1. AuCa8P5 (space group I-4): r2SCAN meta-GGA E_above_hull 0.0 meV per atom, cohesive energy (E_coh) 3.92 eV/atom, volumetric mass density 3.31 g/cc, formation enthalpy with spin-orbit coupling -1.273 eV/atom
2. thorium nitride fluoride (space group R-3m): r2SCAN meta-GGA E_above_hull 0.0 meV per atom, cohesive energy (E_coh) 7.00 eV/atom, volumetric mass density 9.34 g/cc, formation enthalpy with spin-orbit coupling -3.129 eV/atom
3. pyromorphite (lead chlorophosphate): r2SCAN meta-GGA E_above_hull 0.0 meV per atom, cohesive energy (E_coh) 4.88 eV/atom, volumetric mass density 7.06 g/cc, formation enthalpy with spin-orbit coupling -1.959 eV/atom; vs lab value: density 7 g/cm³ (pyromorphite)
4. NaGeI3 (space group P21/m): r2SCAN+rVV10 E_above_hull 36 meV per atom, cohesive energy (E_coh) 2.65 eV/atom, volumetric mass density 4.51 g/cc, formation enthalpy with spin-orbit coupling -0.723 eV/atom